Within r2SCAN, SnCrCuS4 [Imma] is found to have a frequency of the highest phonon mode of 380 cm^-1, an average phonon wavenumber of 224 cm^-1, an equivalent Debye temperature for the first phonon frequency moment of 430 K, a maximum phonon gap of 0 cm^-1, a zero-point energy (ZPE) of 41.7 meV atom⁻¹ and a c_v at 298 K of 0.432 J g⁻¹ K⁻¹.